Q: What does DFT (r2SCAN) give for LiAu2Al in Fm-3m?
A: The net magnetic moment is 0.00 μB per formula unit.

Q: What does PBEsol+SOC give for Mn3CdO4 in Pmmm (remark: not the ground state)?
A: The magnetic moment per formula unit is 14.92 μB.

Task: estimate the DFT (r2SCAN) result for W2CoB2 in Immm.
Answer: total spin moment per formula unit 0.00 μB

Q: What does r2SCAN+rVV10 give for Ca3Ag2Zn2P4 in P-3m1?
A: The total spin moment per formula unit is 0.00 μB.